Computed values

We ran DFT (LDA) on Mg2GeSiAs4 in I-4, tetragonal and found that its hole mass (harmonic mean over directions) is 0.198 m_e.

When Hf6FeSn2 in P-62m, hexagonal is calculated with DFT-r2SCAN, the elastic constant (C11) is 194 GPa, the elastic constant (C12) is 93.5 GPa, the elastic constant (C13) is 93.2 GPa, the elastic constant (C33) is 165 GPa and the elastic constant (C44) is 91.3 GPa.

We ran DFT-r2SCAN on a (101)-oriented chalcopyrite-type CuPN2 surface (top layer half a layer of Cu, then N) and found that its mean surface energy is 1.82 J/m² and its mean tensile surface stress averaged over directions is 1.7 N/m.

When Er-124 (Ba2ErCu4O8) is calculated with DFT-r2SCAN, the nearest neighbours (Cu–O) is 1.82 Å, the nearest neighbours (Er–O) is 2.37 Å and the nearest neighbours (Ba–O) is 2.73 Å.

When Ca3ZnCoO6 in C2/c is calculated with r²SCAN+U and HSE06, the strongest infrared line is 529 cm-1, the strongest infrared line's intensity is 1131 km/mol, the total infrared intensity is 7824 km/mol and the highest polar longitudinal frequency is 680 cm-1.

When Y3ZnSn3 in C2/m, monoclinic is calculated with DFT-r2SCAN, the plasma frequency is 2.36 eV, the rms Fermi velocity is 3.46 ×10⁵ m/s, the resistivity times mean free path is 32.8 ×10⁻¹⁶ Ω m², the lowest plasma frequency is 1.71 eV, the highest plasma frequency is 2.89 eV and the resistivity times mean free path along best axis is 22.6 ×10⁻¹⁶ Ω m².

When Ti3NbSn2C2 in P3m1, trigonal is calculated with DFT-r2SCAN, the states at the Fermi level per eV per atom of its element (Ti 3d) is 0.77, the states at the Fermi level per eV per atom of its element (Nb 4d) is 0.95, the states at the Fermi level per eV per atom of its element (Sn 5s) is 0.029, the states at the Fermi level per eV per atom of its element (Sn 5p) is 0.21 and the states at the Fermi level per eV per atom of its element (C 2p) is 0.057.

When Sr2YCu2GaO7 in Ima2, orthorhombic is calculated with DFT-r2SCAN, the field gradient Vzz (Cu) is -6.52 ×10²¹ V/m², the field gradient's asymmetry (Cu) is 0.05, the quadrupole coupling size (Cu) is 34.7 MHz, the highest NQR line (Cu) is 17.3 MHz, the field gradient Vzz (Ga) is -9.34 ×10²¹ V/m² and the field gradient's asymmetry (Ga) is 0.21.

We ran DFT-r2SCAN on a (110)-oriented tetragonal tungsten bronze Ba3Nb5O15 surface (top layer half a layer of Ba, then O) and found that its work function is 2.4 eV.

We ran DFT-r2SCAN on Sr2RuNbO6 in I4/m, tetragonal (T/K = 300) and found that its median free path (heat carriers) is 4.8 nm, its median speed (heat carriers) is 3.1 km/s and its median lifetime (heat carriers) is 1.9 ps.

When a V_S center in RbYS2 in R-3m, rhombohedral is calculated with r²SCAN+rVV10 with HSE06 band edges (remark: further charges may be stable), the transition level above valence band (+2/+1) is 1.75 eV, the transition level below conduction band (+2/+1) is 1.51 eV, the transition level above valence band (+1/0) is 2.85 eV and the transition level below conduction band (+1/0) is 0.42 eV.

We ran rVV10 on VTeCl in C2/m, monoclinic and found that its lowest optical phonon at the zone centre (negative if imaginary) is 78.48 cm⁻¹.

We ran r²SCAN with HSE06 band edges on a Ge_Zn center in Ag2ZnGeSe4 in I-4, tetragonal (remark: further charges may be stable) and found that its zero phonon line (electron capture at charge +2) is 0.63 eV, its relaxation energy (electron capture at charge +2) is 0.33 eV, its mean phonon energy (electron capture at charge +2) is 18 meV, its lower bound on the Huang Rhys factor (electron capture at charge +2) is 18.1 and its classical barrier to nonradiative capture (electron capture at charge +2) is 0.07 eV.

We ran DFT-r2SCAN on MnPt6Ga in P4/mmm, tetragonal and found that its interband ε2 (0.5 eV) is 41, its interband ε2 (0.75 eV) is 41, its interband ε2 (1 eV) is 33, its interband ε2 (1.25 eV) is 32, its interband ε2 (1.5 eV) is 26 and its interband ε2 (2 eV) is 27.

We ran DFT-HSE06 on a V_Ge center in Hg2GeO4 in Fddd, orthorhombic (remark: further charges may be stable) and found that its transition level above valence band (0/-2) is 2.25 eV and its transition level below conduction band (0/-2) is 0.04 eV.

We ran r²SCAN with HSE06 band edges on Mo on Mg's site in Mg3MoN4 in Pmn21 (site 4b at 0.25 0.33 0.5) and found that its zero phonon line (hole capture at charge +1) is 2.17 eV, its relaxation energy (hole capture at charge +1) is 0.73 eV, its mean phonon energy (hole capture at charge +1) is 58 meV, its lower bound on the Huang Rhys factor (hole capture at charge +1) is 12.4, its classical barrier to nonradiative capture (hole capture at charge +1) is 0.71 eV and its emission peak if radiative (hole capture at charge +1) is 1.44 eV.

We ran DFT-HSE06 on Ca3Cu2Zn2P4 in P-3m1 and found that its theoretical least direct gap is 1.13 eV.

When SmMn6Sn6 in P6/mmm, hexagonal is calculated with DFT-r2SCAN, the elastic constant (C11) is 115 GPa, the elastic constant (C12) is 26.9 GPa, the elastic constant (C13) is 32.8 GPa, the elastic constant (C33) is 153 GPa and the elastic constant (C44) is 48.3 GPa.

We ran DFT-HSE06 on Ge_Si–C_Si in beta-Si3N4 (remark: the host may rearrange around C_Si–Ge_Si(-4); some electrons of C_Si–Ge_Si(-4) may be the host's own; C_Si–Ge_Si(-4) may not be converged) and found that its metastable transition level above valence band (-3/-4) is 4.78 eV and its metastable transition level below conduction band (-3/-4) is 1.00 eV.

When In2AsSb in I-42d is calculated with DFT-r2SCAN, the lattice constant a is 6.338 Å, the lattice constant c is 12.63 Å, the density is 5.582 g/cm³, the mean distance to the nearest neighbour is 2.702 Å and the mean distance from As to its 4 nearest neighbours is 2.661 Å.

When 4H-Si is calculated with DFT-HSE06, the theoretical least direct gap is 1.94 eV. Experiment gives Si (Fd-3m) a smallest direct gap of 3.3 eV (298 K).

When Mg5Ga6 in P63/mcm, hexagonal is calculated with DFT-r2SCAN, the interband ε2 (3 eV) is 14 and the interband ε2 (5 eV) is 2.8.

When Cd substituting for In in In4Ga3AlSe8 in P-42m (1 in 8) is calculated with MACE-MPA-0 (machine-learned potential), the substitution energy is 0.3 eV.

When Ge7SiO16 in Cmmm, orthorhombic is calculated with DFT-HSE06, the formation energy is -1.8 eV/atom.